orthorhombic Pt2NiSi6 (space group Immm), (0 1 0) surface plane, sites: 2
functional: the study of adsorption in the RPA (on RPBE's orbitals and structures)
energy of H on one atom less that at its best other site, in the RPA: 0.07 eV
energy of CO on one atom less that at its best other site, in the RPA: -0.31 eV